## U2ReAl3 (space group P6_3/mmc)
DFT-r2SCAN results
remark: doubtful
unit cell volume: 224.7 Å³
number of formula units Z: 2

## NaNiCl3 (space group R-3)
HISS results
unit cell volume (hexagonal axes, Z = 6): 642.6 Å³
volume per atom: 21.42 Å³

## InGaB3Sb5 (space group Cm)
DFT-r2SCAN results
conventional cell volume (Z = 2): 457.6 Å³

## In3Ge (space group I4/mmm)
PET-OMat-S (machine-learned potential) results
remark: doubtful: it relaxed to a cell whose proportions differ from the given one's by over 8%
cell volume: 204.3 Å³
number of atoms in the cell: 8

## ZnBN (space group P-3m1)
DFT-r2SCAN results
unit cell volume: 136.3 Å³
number of formula units Z: 4

## Ru3Ge4 (space group C2/m)
MACE-MPA-0 (machine-learned potential) results
unit cell volume (Z = 2): 234.0 Å³

## Co3Zn2Ge (space group P-3m1)
optPBE-vdW results
volume of the conventional unit cell (Z = 1): 71.69 Å³
volume per atom: 11.95 Å³

## Hf2TcRh (space group Fm-3m)
DFT-r2SCAN results
unit-cell volume (Z = 4): 272.5 Å³
volume per atom: 17.03 Å³

## Au3TaSe4 (space group Imm2)
DFT-PBEsol results
unit cell volume (32 atoms): 813.3 Å³

## CoPdAs4 (space group P2_1/c)
DFT-r2SCAN results
cell volume: 202.0 Å³
number of formula units Z: 2

## Au5Ge3F (space group P1)
DFT-r2SCAN results
cell volume V (Z = 2): 348.8 Å³

## HfZr2C3 (space group P-3m1)
DFT-PBE results
conventional cell volume (Z = 1): 77.33 Å³
volume per atom: 12.89 Å³

## Sc6SnTe4S (space group C2/m)
DFT-HSE06 results
unit cell volume: 573.3 Å³
number of formula units Z: 2
volume per atom: 23.89 Å³

## Cu2CoAl4 (space group P4/mmm)
DFT-HSE06 results
cell volume: 95.68 Å³
number of atoms in the cell: 7

## Hg4Te3Se (space group P-43m)
DFT-HSE06 results
conventional cell volume: 271.5 Å³
number of formula units Z: 1

## SrRu2Ga2 (space group I4/mmm)
MS2 results
cell volume: 188.7 Å³
number of formula units Z: 2